Calculated properties

hafnium oxide phosphate (Cmce, #64), holes by r2SCAN+SOC => maximum power factor divided by relaxation time at 300 K 8.9 ×10¹⁰ W/(m K² s), maximum power factor divided by relaxation time at 600 K 16 ×10¹⁰ W/(m K² s), maximum power factor divided by relaxation time at 900 K 20 ×10¹⁰ W/(m K² s)
Ga23Sn6IrO48 (P1, #1) by r2SCANh => theoretical energy gap 1.09 eV